Ti2W (space group I4/mmm), biaxially strained by +3% in the (001) plane; vdW-DF2; lowest optical phonon at the zone centre (negative if imaginary) 152.7 cm⁻¹
R-3 ZnSnF6(01-12) on Cmc21 Ge2ON2(100), fit 2; r2SCAN+rVV10; work of separation 2.36 J/m²; shortest distance across 1.76 Å; interface dipole -0.713 eV
LaGdCu2O2Te2 (space group P4mm); DFT-r2SCAN; magnetic moment 0.0 μB/atom
CaHfTiIr2 (space group I-4m2); DFT-r2SCAN; plasma frequency 3.36 eV; rms Fermi velocity 3.50 ×10⁵ m/s; resistivity times mean free path 17.1 ×10⁻¹⁶ Ω m²; lowest plasma frequency 3.08 eV; highest plasma frequency 3.87 eV; resistivity times mean free path along best axis 13.7 ×10⁻¹⁶ Ω m²
CdRhF6 (space group P-31c); DFT-r2SCAN; density 5.029 g/cm³; mean distance to the nearest neighbour 1.960 Å; lattice constant a 5.076 Å; lattice constant c 9.745 Å; mean distance from the Cd site to its 6 nearest neighbours 2.239 Å
Ba5Bi2OSe (space group P4/mmm); MACE-MPA-0 (machine-learned potential); bulk modulus 30 GPa
Cu2Ge3S2Se3 (space group R3m), at a pressure of 0.5 GPa; DFT-PBEsol; lowest optical phonon at the zone centre (negative if imaginary) -46.21 cm⁻¹
RbKPuCl6 (space group Cc); r2SCAN+U; field gradient Vzz (Rb) -1.01 ×10²¹ V/m²; field gradient's asymmetry (Rb) 0.86; quadrupole coupling size (Rb) 3.26 MHz; highest NQR line (Rb) 1.82 MHz; field gradient Vzz (K) 0.65 ×10²¹ V/m²; field gradient's asymmetry (K) 0.86